Computed values

Ca$_{5}$Mg$_{3}$Si$_{4}$ (space group #215) by DFT-PBEsol => unit cell volume (12 atoms) 314.0 Å³